First-principles data

* EuIr2Ge2 (I4/mmm): DFT-r2SCAN log-log slope of magnetic moment versus volume 0.06, bulk modulus of elasticity 122 GPa